DFT-PBEsol predicts that SmYO2Br2 [Imma] (remark: another spin order may be lower) has a net moment per formula unit of 5.00 μB.
HSEsol gives NaMnF3 [Pm-3m] a net moment per formula unit of 0.00 μB.
r2SCAN+rVV10 gives MnSnN2 [Pna21] a net moment per formula unit of 0.00 μB.
r2SCAN+rVV10 gives CaNb3O6 [Immm] a net moment per formula unit of 0.00 μB.
DFT-PBEsol predicts that SrCaAl2Ge2 [P-6m2] has a net moment per formula unit of 0.00 μB.
DFT-r2SCAN predicts that zincospiroffite (Zn2Te3O8) has a net moment per formula unit of 0.00 μB.
r2SCAN+rVV10 gives Cs2TeSeS [Cc] a net moment per formula unit of 0.00 μB.
DFT-r2SCAN predicts that Rb4B9S9 [P-1] has a net moment per formula unit of 0.00 μB.
r2SCAN+rVV10 gives ThSiO4 [I41/a] a net moment per formula unit of 0.00 μB.
r2SCAN+U gives BiNiVO5 [P-1] a net moment per formula unit of 0.00 μB.
r2SCAN+D4 gives 2H-WSe2 a net moment per formula unit of 0.00 μB.
r2SCAN+rVV10 gives Bi2TeS2 [R-3m] a net moment per formula unit of 0.00 μB.
DFT-r2SCAN gives Ti4Ge2N3 [Cmce] a net moment per formula unit of 0.00 μB.
DFT-PBEsol predicts that Sr2GeMnO6 [P-3m1] (remark: not the ground state) has a net moment per formula unit of 3.0 μB.
r2SCAN+U predicts that K2FeSiO4 [Pc] has a net moment per formula unit of 0.00 μB.
MS1 predicts that FeN2 [Pnnm] has a net moment per formula unit of 0.00 μB.
r2SCAN+rVV10 predicts that Ba3N4 [C2] (remark: the magnetic order is undecided) has a net moment per formula unit of 0.00 μB.
DFT-PBEsol predicts that CrPb2 [P6222] (remark: another spin order may be lower) has a net moment per formula unit of 4.09 μB.
DFT-r2SCAN predicts that CoN2 [Pnnm] has a net moment per formula unit of 0.58 μB.
DFT-r2SCAN predicts that BaZrWN4 [Pnma] has a net moment per formula unit of 0.00 μB.
DFT-r2SCAN gives MgRh2Ga [Fm-3m] a net moment per formula unit of 0.00 μB.
DFT-r2SCAN predicts that Co3Ga2Ge2 [Immm] has a net moment per formula unit of 1.46 μB.
HSE12s gives AlB2-type MnB2 (remark: not the ground state) a net moment per formula unit of 3.87 μB.
DFT-PBEsol predicts that Fe3Zn [Immm] (remark: another spin order may be lower) has a net moment per formula unit of 6.58 μB.
DFT-r2SCAN predicts that Co2NiGa [I4/mmm] has a net moment per formula unit of 3.94 μB.
HISS gives Cr2Pd3Pt3 [Fmmm] (remark: not the ground state) a net moment per formula unit of 1.51 μB.
r2SCAN+U predicts that GaIrV2O8 [C2/m] has a net moment per formula unit of 0.00 μB.
HSE06+D3 gives CNBr [Pmmn] a net moment per formula unit of 0.00 μB.
HSEsol gives NaLiTe [Pnma] a net moment per formula unit of 0.00 μB.
DFT-r2SCAN gives CoIr5Ga6 [Cmmm] a net moment per formula unit of 0.94 μB.
DFT-HSE06 gives Sc13NbGe7Se7 [R3] a net moment per formula unit of 0.00 μB.
DFT (LDA) gives Zr5NbC6 [C2/m] a net moment per formula unit of 0.00 μB.